SCAN predicts that orthorhombic Lu2Pd2Ge (No. 71) (remark: doubtful: it includes the strain energy of another functional's geometry) has a formation energy of -0.95 eV per atom.
BLYP predicts that NiPtH6 (R-3) has a formation energy of 0.06 eV per atom.
r²SCAN gives monoclinic NiRh6Pt (No. 12) a formation energy of 0.00 eV per atom.
r²SCAN gives monoclinic YAl7N8 (No. 8) a formation energy of -1.53 eV per atom.